Calculations on Y3RuO7 (C2221) with DFT-r2SCAN yield a volume of the conventional unit cell (Z = 4) of 568.0 Å³.
With DFT-r2SCAN, we obtain for La3Mg2Si4B6 (Amm2) a unit-cell volume of 482.4 Å³ and a number of formula units Z of 2.
Calculations on AgIn (Pm-3m) with PET-OMAD-S (machine-learned potential) yield a volume of the conventional unit cell of 40.17 Å³, a number of atoms in the cell of 2 and a volume per atom of 20.09 Å³.
Calculations on Co3Al2GeO8 (Imm2) with PET-OMat-S (machine-learned potential) yield a unit cell volume of 286.3 Å³ and a number of formula units Z of 2.
With PET-MAD-S 1.6 (machine-learned potential), we obtain for Cu2Pb2PBi3 (C2) a cell volume (16 atoms) of 476.6 Å³.
With r2SCAN+rVV10, we obtain for Ca2C3 (C2/m) a volume of the unit cell (10 atoms) of 144.3 Å³.
Calculations on Li2ZnScInSe4S (Cm) with PET-OMat-S+D3(BJ) (machine-learned potential) yield a cell volume of 482.4 Å³ and a number of formula units Z of 2.
With r2SCAN+rVV10, we obtain for NiPtS2 (P42/m) a cell volume V of 1004 Å³ and a number of formula units Z of 16.
With r2SCAN+rVV10, we obtain for rhombohedral tungsten disulfide a cell volume V (hexagonal axes, 9 atoms) of 163.1 Å³.
With r2SCAN+U+rVV10, we obtain for K2NiCl6 (Fm-3m) a unit-cell volume (Z = 4) of 845.3 Å³.
Calculations on MoPtCo (Cmmm) with DFT-HSE06 yield a conventional cell volume (12 atoms) of 160.9 Å³ and a volume per atom of 13.41 Å³.
With DFT (LDA), we obtain for Tl2SBr5Cl (I4mm) a conventional cell volume (Z = 2) of 469.7 Å³.